Computed values

Task: estimate the PBEsol result for HfTa₂N₃ (P3̄m1).
Answer: unit cell volume 64.68 Å³ and number of atoms in the cell 6

Q: What does r2SCAN+U give for TlNi(SO₄)₂ (C2/m)?
A: The volume of the unit cell (24 atoms) is 339.6 Å³.

Q: What does PBEsol give for BaLa2TiO6 (C2/m)?
A: The volume of the conventional unit cell (20 atoms) is 303.6 Å³ and the volume per atom is 15.18 Å³.

Q: What does PBEsol give for Ti₆InGe (P6̄m2)?
A: The conventional cell volume is 131.8 Å³ and the number of atoms in the cell is 8.

Q: What does r2SCAN+rVV10 give for W₃TeO₁₂ (P1)?
A: The cell volume V is 195.4 Å³ and the number of formula units Z is 1.

Task: estimate the r2SCAN+U result for Cu3SnO5 (P212121).
Answer: unit-cell volume 397.4 Å³ and number of formula units Z 4

Q: What does r2SCAN give for hexagonal BaTiO3 (P63/mmc)?
A: The conventional cell volume (Z = 6) is 396.3 Å³ and the volume per atom is 13.21 Å³.

Task: estimate the r2SCAN+U+rVV10 result for VHBr₄ (C2/c).
Answer: unit cell volume (Z = 4) 689.5 Å³ and volume per atom 28.73 Å³

Q: What does r2SCAN give for Ta₄W₂AuTe (Cmcm)?
A: The unit cell volume (32 atoms) is 608.3 Å³.

Task: estimate the PBEsol result for LiSe (P-1).
Answer: cell volume V (4 atoms) 81.89 Å³

Q: What does HSE06 give for Mg2NiN2 (C2/m)?
A: The volume of the conventional unit cell is 243.7 Å³ and the number of formula units Z is 4.

Task: estimate the r2SCAN result for ThCo₅ (P6/mmm).
Answer: unit cell volume 84.78 Å³ and number of atoms in the cell 6